Simulation summary

AgCuCdSiTe$_{4}$ (space group I$\bar{4}$), V$_{Si}$ / HSE / (2−/3−) CTL above the VBM 1.11 eV / (2−/3−) CTL below the CBM 0.05 eV
Se2S (space group C2), Cl on S's site / r²SCAN+rVV10 with HSE06 band edges / (+/0) CTL above the VBM 0.50 eV / (+/0) CTL below the CBM 1.54 eV / (0/−) CTL above the VBM 1.18 eV / (0/−) CTL below the CBM 0.87 eV
Ba$_{4}$Hf$_{3}$O$_{10}$ (space group I4/mmm), Al$_{Hf}$, at (0, 0, 0.14) on a 4e lattice site / HSE / (+/−) CTL above the VBM 0.95 eV / (+/−) CTL below the CBM 4.24 eV
Ga$_{27}$As$_{26}$N (space group P1), Mg$_{Ga}$, site at 0.7 0.38 0.38, multiplicity 1, Wyckoff letter a / HSE / (0/−) CTL above the VBM 0.02 eV / (0/−) CTL below the CBM 1.04 eV
Sr2Zn2O2SeS (space group P3m1), Pr on Sr's site, site 1a at 0 0 0 / r²SCAN with HSE06 band edges (remark: 4f levels left out) / (+/0) CTL above the VBM 3.06 eV / (+/0) CTL below the CBM 0.03 eV
InGaO$_{3}$ II, Ga$_{i}$ / HSE / (3+/+) CTL above the VBM 2.92 eV / (3+/+) CTL below the CBM 0.36 eV
ZnSc$_{2}$S$_{4}$ thiospinel, V$_{S}$ / r²SCAN with HSE06 band edges (remark: further charges may be stable) / (2+/+) CTL above the VBM 1.50 eV / (2+/+) CTL below the CBM 0.07 eV / (+/0) CTL above the VBM 1.55 eV / (+/0) CTL below the CBM 0.02 eV
monoclinic HfO$_{2}$, Sr$_{Hf}$–Sr$_{Hf}$ complex / r²SCAN (remark: the host may rearrange around Sr_Hf–Sr_Hf(+1); a lower state of Sr_Hf–Sr_Hf(+1) may be missing; the host may rearrange around Sr_Hf–Sr_Hf(0)) / (+/0) CTL above the VBM 0.10 eV